DFT results

Q: What does HSEsol give for NaLa2RuO6 [C2/m] (remark: not the ground state)?
A: The cell volume (Z = 2) is 256.2 Å³.

Task: estimate the r²SCAN result for Chevrel-phase Mo3Te4.
Answer: conventional cell volume (hexagonal axes) 1110 Å³, number of formula units Z 6 and volume per atom 26.42 Å³

Q: What does GGA-PBEsol give for CsTlCu2Br2Cl2 [C2]?
A: The unit cell volume is 505.6 Å³ and the number of atoms in the cell is 16.

Q: What does r²SCAN give for Cs2GeP2 [Ibam, orthorhombic]?
A: The unit cell volume (Z = 4) is 693.4 Å³ and the volume per atom is 34.67 Å³.

Q: What does PET-OMat-S (machine-learned potential) give for In4Sb3N [P-43m, cubic]?
A: The unit-cell volume is 242.5 Å³, the number of atoms in the cell is 8 and the volume per atom is 30.31 Å³.

Task: estimate the GGA-PBE result for dolomite MgCaC2O6 [R-3, rhombohedral].
Answer: cell volume V (hexagonal axes, Z = 3) 336.7 Å³

Task: estimate the r²SCAN result for Ca2CdTeO6 [R3].
Answer: unit cell volume (hexagonal axes) 396.0 Å³ and number of atoms in the cell 30

Task: estimate the GGA-PBE result for Al6N5As [P3m1, trigonal].
Answer: volume of the unit cell (12 atoms) 152.6 Å³

Q: What does GGA-PBEsol give for rock-salt SiC [Fm-3m, cubic]?
A: The conventional cell volume is 65.70 Å³ and the number of formula units Z is 4.

Q: What does GGA-PBEsol give for WZrTiN3 [P-6, hexagonal]?
A: The unit-cell volume is 62.71 Å³ and the number of atoms in the cell is 6.

Q: What does r²SCAN give for In7As2Sb5 [R3m, rhombohedral]?
A: The volume of the conventional unit cell (hexagonal axes) is 1398 Å³ and the number of atoms in the cell is 42.

Task: estimate the GGA-PBE result for 2H delafossite InCuO2.
Answer: unit cell volume 114.2 Å³, number of formula units Z 2 and volume per atom 14.28 Å³

Task: estimate the GGA-PBEsol result for InV3 [Pm-3n, cubic].
Answer: cell volume V (8 atoms) 117.9 Å³

Task: estimate the WC result for Sb2Al3PAs4 [Imm2].
Answer: cell volume 531.7 Å³ and number of formula units Z 2

Q: What does PET-OMat-S (machine-learned potential) give for PdSr3Ba [I4mm, tetragonal]?
A: The volume of the unit cell is 483.8 Å³, the number of formula units Z is 2 and the volume per atom is 48.38 Å³.

Q: What does rev-vdW-DF2 give for HgMgAg2F6 [R-3, rhombohedral]?
A: The unit cell volume (hexagonal axes, 30 atoms) is 426.2 Å³ and the volume per atom is 14.21 Å³.